DFT results

formula; symmetry; theory; result
rhombohedral TaSSe; R3m; rVV10; unit cell volume (hexagonal axes, 9 atoms) 193.0 Å³
C8H10Cl2O2Ru; P-1; r²SCAN+rVV10; "volume of the unit cell 457.2 Å³; number of formula units Z 2"